Formula & Space group & Functional & Result \\
\hline
WHfN₂ & P6̄m2, #187 & PET-OMAD-S (machine-learned potential) & volume of the conventional unit cell (4 atoms) 43.09 Å³; volume per atom 10.77 Å³ \\
Mn₂CaGe₂ & I4/mmm, #139 & DFT (PBEsol) & volume of the unit cell (10 atoms) 167.9 Å³; volume per atom 16.79 Å³ \\
Al₆NbTi & P4/mmm, #123 & MACE-MPA-0 (machine-learned potential) & unit cell volume (8 atoms) 125.4 Å³ \\
KBaMnFeS4 & C2 & r2SCAN meta-GGA & cell volume (16 atoms) 398.7 Å³ \\